First-principles data

AuAgCs2S2 [Pmma]
functional: MS1
remark: doubtful: it includes the strain energy of another functional's geometry
energy relative to the P-6m2 order with 0% unlike pairs: 5.102 meV/atom

Ga7Se10 [R32]
functional: r2SCAN+rVV10
mean Bader charge (Ga): 1.02 e
mean Bader charge (Se): -0.71 e

V2RhCrCa4O12 [P-1]
functional: r2SCAN+U
density: 4.70 g/cm³
energy above competing phases: 51 meV/atom

Bi2CaO4 [C2/m], hydrogen at an interstitial site, at the allowed chemical potentials that minimize its formation energy
functional: r2SCAN with HSE06 band edges
remark: further charges may be stable
formation energy with Fermi level in mid gap: -0.10 eV